## monoclinic HfO2 (P21/c), S on O's site next to interstitial F
PBE0 results
remark: S_O–F_i(+5) can rearrange into a lower defect; the host may rearrange around S_O–F_i(+5); S_O–F_i(+5) may not be converged; S_O–F_i can rearrange into a lower defect; the host may rearrange around S_O(+6); S_O(+6) may not be converged; F_i can rearrange into a lower defect
binding energy of the complex for S_{O}•••••• + Fᵢ′ -> (S_{O}-Fᵢ)••••• (energy cost of separating the pair): 2.90 eV

## diamond cubic Si (Fd-3m), In on Si's site next to interstitial Na
DFT-r2SCAN results
binding energy of the complex for In_{Si}′ + Naᵢ• -> (In_{Si}-Naᵢ)× (energy cost of separating the pair): 0.66 eV